Calculated properties

formula; space group; system; method; result
Ti3S4; Cmmm; -; DFT-r2SCAN; "⟨q_Bader⟩(Ti) 1.65 e; ⟨q_Bader⟩(S) -1.24 e"
Ba2Bi2O7; Imma; -; DFT-r2SCAN; "mean onsite force constant of the barium atoms 101 N/m; mean onsite force constant of the bismuth atoms 405 N/m; mean onsite force constant of the oxygen atoms 144 N/m"
AgSbSn2; P4/mmm; -; DFT (LDA); average volume per atom 23.4 Å^3/atom
Ac6MnGe2S14; P3; -; r²SCAN+rVV10; "Mn spin moment magnitude (with SOC) 4.39 μ_B; net μ_spin (SOC) 5.00 μB per formula unit"
Ti6IrC4; Cmcm; -; DFT-r2SCAN; "CIE 1976 lightness 76; a* value -1; yellowness (b*) 1; metric chroma C*_ab 1"
Na2PuGeTe4; P2/m; -; r²SCAN+rVV10; "nearest-neighbour Ge–Te distance 3.00 Å; nearest-neighbour Pu–Te distance 3.03 Å; nearest-neighbour Na–Te distance 3.20 Å"
NiCuAuIn; F-43m; -; DFT-r2SCAN; average volume per atom 14.8 Å^3/atom
Na6Ge2S7; C2/c; -; DFT-r2SCAN; magnetic moment 0.00 μB/atom
Pb3SnTe4; P4/mmm; gap: own, wavelength: 589, thickness: 500; r²SCAN with independent particles and r²SCANh's gap, at long wavelengths; "long-wavelength refractive index (IPA) 4.87; long-wavelength birefringence in the independent-particle approximation 0.039"
Li4MnTaO6; C2; -; r²SCAN+U shifted to the HSE06 gap; "refractive index (589 nm, 36° from c) 1.93; refractive index n_b at 589 nm 1.98; refractive index at 589 nm for light polarized at 18° to a 2.11"
ScNiBN; P4/nmm; -; DFT-r2SCAN; "wavelength of the reflectance dip 590 nm; reflectivity at the dip 31 %"
K2CaCl6; C2/m; -; r²SCAN+rVV10; "potassium electric field gradient (V_zz) 0.72 ×10²¹ V/m²; η of the EFG at K 0.92; absolute value of the nuclear quadrupole coupling constant of potassium 1.05 MHz; frequency of the uppermost K NQR line 0.593 MHz; calcium electric field gradient (V_zz) -2.70 ×10²¹ V/m²; η of the EFG at Ca 0.72"
tetragonal beta-bismuth oxide; -; -; DFT-r2SCAN; average electron effective mass 0.34 m₀
K2CeHo2S6; C2/m; -; r²SCAN+rVV10; "effective hole mass parallel to a 1.2 m₀; hole mass along the b-axis 1.7 m₀; m_h* (⊥ ab plane) 6.2 m₀"
Mn4ZnC2P; P-6m2; -; DFT-r2SCAN; "Mn 3d partial density of states at the Fermi level per eV per Mn atom 0.24; Zn 3d partial density of states at the Fermi level per eV per Zn atom 0.006; C 2p partial density of states at the Fermi level per eV per C atom 0.030; P 3p partial density of states at the Fermi level per eV per P atom 0.067"
ZrMn4P2; P4_2/mnm; -; DFT-r2SCAN; average volume per atom 13.2 Å^3/atom